First-principles data

HSE06 run on gold bromide AuBr (P4_2/ncm) finished: calculated min. direct gap = 2.53 eV
HSE06 run on PdICl (Pc) finished: calculated min. direct gap = 1.79 eV
r2SCAN run on NaBrCl4 (I4/mcm) finished: calculated min. direct gap = 2.24 eV
HSE06 run on strontium bismuth sulfide SrBi2S4 (R-3m) finished: calculated min. direct gap = 1.94 eV
HSE06 run on cubic perovskite MgCsH3 finished: calculated min. direct gap = 4.96 eV
HSE06 run on AlGeSe (R-3m) finished: calculated min. direct gap = 1.37 eV
HSE06 run on cesium magnesium phosphide CsMgP (P4/nmm) finished: calculated min. direct gap = 2.12 eV, mass per unit volume = 3.55 g/cm^3
HSEsol run on TaRb2O3F (I4mm) finished: calculated min. direct gap = 4.62 eV, calculated E_gap with SO coupling = 3.74 eV, mass per unit volume = 6.17 g/cm^3, energy relative to competing phases = -14 meV/atom